Computed values

Task: estimate the r²SCAN+rVV10 result for Ru₂SO₆ (P1̄).
Answer: density ρ 4.76 g/cc, decomposition energy (negative if stable) 68 meV/atom, crystal binding energy relative to isolated atoms 4.89 eV atom⁻¹ and density of states at the Fermi level 0.22 per eV per atom

Task: estimate the r2SCAN meta-GGA result for ReTa₄As₄ (I4/m).
Answer: density ρ 12.40 g/cc, decomposition energy (negative if stable) 50 meV/atom, crystal binding energy relative to isolated atoms 6.17 eV atom⁻¹ and density of states at the Fermi level 0.51 per eV per atom

Q: What does DFT (PBEsol) give for Ba4Cu5Ag (Amm2)?
A: The density ρ is 5.93 g/cc, the decomposition energy (negative if stable) is 68 meV/atom and the density of states at the Fermi level is 0.63 per eV per atom.

Q: What does r²SCAN+rVV10 give for Bi₃In₄Na (P3̄m1)?
A: The density ρ is 6.61 g/cc, the decomposition energy (negative if stable) is 60 meV/atom, the crystal binding energy relative to isolated atoms is 2.49 eV atom⁻¹ and the density of states at the Fermi level is 0.22 per eV per atom.

Q: What does r²SCAN+rVV10 give for BeGeAs2 (I-42d)?
A: The density ρ is 4.90 g/cc, the decomposition energy (negative if stable) is -66 meV/atom and the crystal binding energy relative to isolated atoms is 3.76 eV atom⁻¹.

Task: estimate the r²SCAN+U+rVV10 result for Ni₂NdSbO₆ (R3).
Answer: density ρ 6.79 g/cc and decomposition energy (negative if stable) 63 meV/atom

Task: estimate the r2SCAN meta-GGA result for Ba₃Ti₃O₁₂B₂ (P6̄2m).
Answer: density ρ 4.99 g/cc, decomposition energy (negative if stable) 14 meV/atom and crystal binding energy relative to isolated atoms 6.55 eV atom⁻¹

Task: estimate the r2SCAN meta-GGA result for Pb₃BeS₃Se (Pmmm).
Answer: density ρ 6.925 g/cc, ⟨d_NN⟩ 2.688 Å, unit-cell parameter a 3.818 Å, cell length b 5.894 Å, unit cell dimension c 8.586 Å and average distance from the Be site to its 6 nearest neighbors 2.622 Å

Q: What does DFT (PBEsol) give for Ga₆Au₃Pd (P3m1) (remark: doubtful)?
A: The density ρ is 10.16 g/cc.

Q: What does r²SCAN+rVV10 give for melt-quenched amorphous SnO<sub>2</sub>-Al<sub>2</sub>O<sub>3</sub>-Ga<sub>2</sub>O<sub>3</sub> (22.3 mol% Al<sub>2</sub>O<sub>3</sub> and 21.6 mol% Ga<sub>2</sub>O<sub>3</sub>, balance SnO<sub>2</sub>) (remark: a learned potential made the glass)?
A: The density ρ is 5.35 g/cc.

Q: What does r2SCAN meta-GGA give for LiB₆C (Amm2)?
A: The density ρ is 2.34 g/cc, the decomposition energy (negative if stable) is -35 meV/atom and the crystal binding energy relative to isolated atoms is 6.07 eV atom⁻¹.

Task: estimate the r2SCAN meta-GGA result for ScF3 (P6322).
Answer: density ρ 2.98 g/cc, decomposition energy (negative if stable) 10 meV/atom and crystal binding energy relative to isolated atoms 5.91 eV atom⁻¹
In the lab, ScF3 (Pm-3m) shows a cohesive energy of 5.86 eV per atom (heats of formation). In the lab, ScF3 (rhombohedral) shows a density of 2.5 g/cm³.

Q: What does r²SCAN+rVV10 give for NiMg₂P₂ (I4̄m2)?
A: The density ρ is 2.96 g/cc, the decomposition energy (negative if stable) is 406 meV/atom, the crystal binding energy relative to isolated atoms is 3.44 eV atom⁻¹ and the density of states at the Fermi level is 0.49 per eV per atom.

Task: estimate the r²SCAN+rVV10 result for amorphous Te₀.₆₂Ge₀.₁₉Sb₀.₁₉ (remark: a learned potential made the glass).
Answer: density ρ 5.656 g/cc, Young's modulus of elasticity 21.742 GPa, mean coordination number (MCN) 2.767, average bond distance 2.794 Å and energy of formation from the elements 0.029 eV atom⁻¹

Task: estimate the r2SCAN meta-GGA result for ZnAuCuGeSe₄ (I4̄).
Answer: density ρ 6.411 g/cc, ⟨d_NN⟩ 2.444 Å, unit-cell parameter a 5.693 Å, unit cell dimension c 11.42 Å and average distance from the Se site to its 4 nearest neighbors 2.469 Å

Task: estimate the r²SCAN+rVV10 result for Sr₃AsP₂ (P6̄2m).
Answer: density ρ 3.82 g/cc, decomposition energy (negative if stable) 10 meV/atom and crystal binding energy relative to isolated atoms 3.93 eV atom⁻¹

Q: What does r2SCAN meta-GGA give for Pt₈Pd₂As₃Se₅ (P1)?
A: The density ρ is 11.86 g/cc, the decomposition energy (negative if stable) is 30 meV/atom, the crystal binding energy relative to isolated atoms is 4.54 eV atom⁻¹ and the density of states at the Fermi level is 0.34 per eV per atom.

Q: What does r2SCAN meta-GGA give for CrV₃C₄ (Pm3̄m)?
A: The density ρ is 5.88 g/cc, the decomposition energy (negative if stable) is 76 meV/atom, the crystal binding energy relative to isolated atoms is 6.36 eV atom⁻¹ and the density of states at the Fermi level is 0.39 per eV per atom.

Q: What does r²SCAN+rVV10 give for RuRhBiO₆ (C2)?
A: The density ρ is 8.13 g/cc, the decomposition energy (negative if stable) is 37 meV/atom, the crystal binding energy relative to isolated atoms is 4.71 eV atom⁻¹ and the density of states at the Fermi level is 0.21 per eV per atom.

Q: What does r²SCAN+rVV10 give for amorphous tin zinc indium oxide (Zn/(Sn+Zn+In) = 0.23, In/(Sn+Zn+In) = 0.19) (remark: a learned potential made the glass)?
A: The density ρ is 6.436 g/cc, the Young's modulus of elasticity is 118.921 GPa, the mean cationic coordination number ⟨CN⟩ is 5.462, the average bond distance is 2.071 Å and the energy of formation from the elements is -1.727 eV atom⁻¹.

Q: What does r2SCAN meta-GGA give for Cu₉SrGe₄ (I4/mcm)?
A: The density ρ is 7.87 g/cc, the decomposition energy (negative if stable) is -24 meV/atom, the crystal binding energy relative to isolated atoms is 3.91 eV atom⁻¹ and the density of states at the Fermi level is 0.18 per eV per atom.

Task: estimate the r2SCAN meta-GGA result for Mg2HgZn3Se6 (P3m1).
Answer: density ρ 5.092 g/cc, ⟨d_NN⟩ 2.497 Å, unit-cell parameter a 4.127 Å, unit cell dimension c 20.32 Å and average distance from the Se site to its 4 nearest neighbors 2.534 Å

Q: What does r2SCAN meta-GGA give for Ti₂Sc₂O₇ (Fd3̄m)?
A: The density ρ is 4.20 g/cc and the crystal binding energy relative to isolated atoms is 6.88 eV atom⁻¹.

Task: estimate the r2SCAN meta-GGA result for Sc2WN4 (Fd-3m).
Answer: density ρ 6.43 g/cc and crystal binding energy relative to isolated atoms 6.44 eV atom⁻¹

Task: estimate the r²SCAN+rVV10 result for GaHoBr₆ (P1̄) (spin polarization neglected).
Answer: density ρ 4.43 g/cc

Q: What does r²SCAN+U give for CoY₂BaO₅ (Imm2)?
A: The density ρ is 6.05 g/cc.

Task: estimate the r²SCAN+U+rVV10 result for Rh2O3(II)-type Fe₂O₃.
Answer: density ρ 5.42 g/cc and decomposition energy (negative if stable) 54 meV/atom
In the lab, Fe2O3 (hexagonal, R-3c) shows a density of 5.25 g/cm³ (298 K).

Q: What does r2SCAN meta-GGA give for Ba2MgMoO6 (Fm-3m)?
A: The density ρ is 6.15 g/cc, the decomposition energy (negative if stable) is -38 meV/atom and the crystal binding energy relative to isolated atoms is 5.73 eV atom⁻¹.

Q: What does r²SCAN+rVV10 give for Ti₂SiS₅ (P1̄)?
A: The density ρ is 3.15 g/cc, the decomposition energy (negative if stable) is 90 meV/atom and the crystal binding energy relative to isolated atoms is 4.99 eV atom⁻¹.

Q: What does r²SCAN+D3(BJ) give for BiAlSiS (P3m1)?
A: The density ρ is 4.674 g/cc, the ⟨d_NN⟩ is 2.451 Å, the unit-cell parameter a is 3.879 Å, the unit cell dimension c is 8.071 Å and the average distance from the Bi site to its 3 nearest neighbors is 2.617 Å.

Q: What does vdW-DF-cx give for Ni12GaTe20Cl3 (P-3m1)?
A: The density ρ is 6.73 g/cc, the decomposition energy (negative if stable) is 27 meV/atom and the density of states at the Fermi level is 0.51 per eV per atom.

Q: What does DFT (PBEsol) give for TiRh2Sn (I4/mmm)?
A: The density ρ is 10.13 g/cc, the ⟨d_NN⟩ is 2.741 Å, the unit-cell parameter a is 4.086 Å, the unit cell dimension c is 7.311 Å and the average distance from the Rh site to its 12 nearest neighbors is 2.791 Å.